DFT results

PET-OMat-S (machine-learned potential) run on HfCoNiSi2 (P4/nmm) finished: cell volume (Z = 2) = 134.5 Å³
r2SCAN+rVV10 run on Rb2MgSiS4 (I-42d) finished: unit cell volume (Z = 4) = 779.5 Å³
r2SCAN+rVV10 run on ordered SnS0.5Te0.5 (Amm2) finished: unit cell volume = 224.8 Å³, number of atoms in the cell = 8
DFT-PBE run on CoCu (P-3m1) finished: unit cell volume = 45.57 Å³, number of formula units Z = 2